Computed values

[r2SCAN] As2La2Rh5 (P4/mmm, no. 123): cell volume (Z = 1) = 165.2 Å³, volume per atom = 18.36 Å³
[r2SCAN+rVV10] Se2SnSr (P21/c, no. 14): cell volume (Z = 4) = 469.3 Å³
[r2SCAN] Cu2GeSb (P-6m2, no. 187): cell volume (Z = 1) = 69.44 Å³
[r2SCAN+rVV10] β-InSe (P63/mmc): cell volume = 236.6 Å³, number of formula units Z = 4
[r2SCAN] CaNiY (C2/m, no. 12): cell volume = 324.4 Å³, number of formula units Z = 4
[r2SCAN] Ba3Co10O17 (R-3m): cell volume (hexagonal axes) = 995.4 Å³, number of formula units Z = 3
[r2SCAN] MgO8Ru2Tl (C2/m, no. 12): cell volume = 392.2 Å³, number of atoms in the cell = 24
[r2SCAN] tristrontium aluminate (I4/mmm, no. 139): cell volume = 283.6 Å³, number of formula units Z = 2, volume per atom = 12.89 Å³
[PBE] rock-salt scandium(III) nitride (Fm-3m, no. 225): cell volume = 92.23 Å³, number of formula units Z = 4
[r2SCAN+D3(BJ)-ATM] C8H6O2 (P21/c, no. 14): cell volume = 320.5 Å³, number of formula units Z = 2
[PBEsol] CoNiS3 (R-3, no. 148): cell volume (hexagonal axes, Z = 6) = 415.8 Å³
[PBE] Ge3S2Se (P-3m1, no. 164): cell volume = 126.9 Å³, number of formula units Z = 1, volume per atom = 21.15 Å³
[PBE] CaKNbO6W (F-43m, no. 216): cell volume (Z = 4) = 510.1 Å³
[PBE] Si4TaTi2V (Pmmm, no. 47): cell volume (Z = 1) = 116.6 Å³
[r2SCAN+U] RbTl2UI6 (R3): cell volume (hexagonal axes) = 1517 Å³, number of atoms in the cell = 30
[r2SCAN+rVV10] F8GeNi2 (C2/m, no. 12): cell volume = 277.2 Å³, number of formula units Z = 2